Cs2AgO(NO3) [Pca21] by r2SCAN → total spin moment per formula unit 0.00 μB
BeGa2SiN4 [P3m1] by r2SCAN → total spin moment per formula unit 0.00 μB
ilmenite-type CdGeO3 by HSE06 → total spin moment 0.00 μB per formula unit
RbAgHfTe3 [P21/m] by r2SCAN+rVV10 → total magnetic moment 0.00 μB/formula unit
Ba2Fe2OSe2Cl2 [I4/mmm] by LDA (remark: another spin order may be lower) → magnetic moment 8.02 μB per formula unit
Mg2ZrO4 [C2/m] by r2SCAN → total spin moment 0.00 μB per formula unit
RhNi3 [Pmmn] by PBEsol+SOC (remark: another spin order may be lower) → magnetic moment 2.94 μB/formula unit
ilmenite-type NaMnCl3 by r2SCAN → magnetic moment per formula unit 0.00 μB
CuZn5O6 [P3m1] by PBEsol (remark: doubtful) → total spin moment per formula unit 0.32 μB
Pt2Au2ZrO5 [Pmn21] by r2SCAN → magnetic moment per formula unit 0.00 μB
Ba3VN3 [P63/m] by r2SCAN → total magnetic moment per formula unit 1.04 μB
BaPd2 [P63/mmc] by r2SCAN → net magnetic moment 0.00 μB/formula unit